Computed values

- Pd8Ga (I4/mmm): DFT-PBEsol volume 14.4 Å³ per atom
- In2Cu5Ir5 (P2/m), 1 + 1 superlattice: MACE-MPA-0 (machine-learned potential) volume 14.7 Å³ per atom